Calculated properties

formula, symmetry, case, theory, remark, result
Nb4Ag3, P6/mmm, -, DFT (PBEsol), -, lowest ω_opt(Γ) (< 0 if imaginary) 85.59 cm-1
orthorhombic Ni2 Si2 Sr1, Cmcm, "(112) slab, top layer Si, then Sr", r2SCAN meta-GGA, -, direction-averaged surface stress (tensile positive) 0.6 N/m
Mo2CrRuN4, P-3m1, "Cl substituting for N (next to 3 Mo and 3 Ru), 1 in 16", r2SCAN meta-GGA, -, substitution energy 0.5 eV
MgTe, F-43m, Te vacancy, r²SCAN+rVV10 with HSE06 band edges, further charges may be stable, emission FWHM at 300 K for hole capture in charge state +1 0.56 eV
monoclinic Au3 Ru1 Zn6, P2₁/m, -, r2SCAN meta-GGA, -, number of electrons in occupied 4d states per Ru atom 8.0; DOS-weighted average of E − EF over occupied Ru 4d states -1.92 eV; number of electrons in occupied 5d states per Au atom 9.8; DOS-weighted average of E − EF over occupied Au 5d states -5.19 eV; number of electrons in occupied 3d states per Zn atom 10; DOS-weighted average of E − EF over occupied Zn 3d states -7.69 eV
Lu₃Si₅ contact to CdTe (110), -, -, r2SCAN meta-GGA, -, γ_int 0.17 J m-2
As2 S1 Te2, -, "2D sheet, bilayer, 180° twist, Te on top of S", sX-LDA, -, "theoretical direct gap Eg,dir 1.120 eV"
InₓGa₁₋ₓN (x = 0.25)/AlN interface on a (0001) GaN substrate, -, -, HSE06+SOC, this method failed a lab check: barrier for holes, VBO (In₀.₂₅Ga₀.₇₅N − AlN) 0.764 eV
monoclinic Na2 Pb2 Se6 U1, C2/m, -, HSE06 hybrid DFT, -, "theoretical Eg (direct) 1.64 eV; theoretical SOC-corrected band gap 1.40 eV; theoretical direct gap Eg,dir with spin-orbit coupling included 1.40 eV"
Si/Si₀.₇₁₈₇₅Ge₀.₁₅₆₂₅Sn₀.₁₂₅ interface on a (001) Si substrate, -, -, HSE06+SOC, -, CBO (Si₀.₇₁₈₇₅Ge₀.₁₅₆₂₅Sn₀.₁₂₅ − Si) 0.0153 eV; VBO (Si − Si₀.₇₁₈₇₅Ge₀.₁₅₆₂₅Sn₀.₁₂₅) -0.611 eV; theoretical Eg(Si) 1.12 eV; theoretical Eg(Si₀.₇₁₈₇₅Ge₀.₁₅₆₂₅Sn₀.₁₂₅) 0.527 eV
orthorhombic Ca2 Cd1 P2, Cmc2₁, -, r2SCAN meta-GGA, -, average QTAIM atomic volume of Ca 14.5 Å3; average QTAIM atomic volume of Cd 20.8 Å3; average QTAIM atomic volume of P 34.5 Å3
tetragonal Ag2 Sc3 Zn1, P4/mmm, -, r2SCAN meta-GGA, -, interband ε2 at 0.5 eV 71; interband ε2 at 0.75 eV 25; interband ε2 at 1 eV 15; interband ε2 at 1.25 eV 14; interband ε2 at 1.5 eV 13; interband ε2 at 2 eV 8.9
tetragonal Al2 Ga1 Sc2, P4/mbm, -, r2SCAN meta-GGA, -, reflectance at 450 nm 55 %; reflectance at 550 nm 54 %; reflectance at 633 nm 56 %; reflectance at 650 nm 57 %
WN (101̄0) on a CaB₂O₄ (001) substrate, -, -, r²SCAN+rVV10, this method failed a lab check: work of separation, interface separation energy 0.69 J m-2
tetragonal Li1 Sb1 Sr1, P4/nmm, -, DFT (PBEsol), -, bulk modulus B0 36 GPa
monoclinic Ag2 Br3 Cl1, Pm, -, r²SCAN+rVV10, -, formation energy -0.4 eV per atom
Ba3Sr2Ti5O15, C2/m, -, PBE+D3, -, lattice parameter a 16.790 Å; cell parameter along the b axis 5.602 Å; c lattice constant 6.861 Å; unit cell parameter beta 105.80 °
trigonal Ba3 O6 Sn2 Sr1, P3̄m1, -, r2SCAN meta-GGA, has imaginary modes, optical dielectric constant 4.41; refractive index 2.10; birefringence magnitude 0.033; R (below Eg) 0.126; αe 30.6 Å³ per formula unit; max. polar LO freq. 666 cm-1
orthorhombic gadolinium titanium tantalate, P2₁2₁2₁, -, r2SCAN meta-GGA, the magnetic order is undecided, largest local moment 6.88 Bohr magnetons; magnetic polarization J 0.00 T; FM stabilisation energy against the most favourable competing order -1 meV per magnetic atom
monoclinic Bi2 Ni1 Pd1 Sr1, P2₁/m, -, HSE06 hybrid DFT, -, theoretical SOC-corrected band gap 0.00 eV
tetragonal Au1 Pd1 Y2, P4/mmm, -, r2SCAN meta-GGA, -, product of resistivity and electron mean free path along the least favourable axis 10.1 ×10⁻¹⁶ Ω m²
orthorhombic cobalt digermanide, Cmce, -, r2SCAN meta-GGA, -, bulk modulus B0 145 GPa
Sc2AlN3, Pmmm, -, PET-OMAD-S (machine-learned potential), -, volume per atom 10 Å^3/atom
orthorhombic Ir1 Ni1 W1, Imm2, -, r2SCAN meta-GGA, -, volume per atom 14 Å^3/atom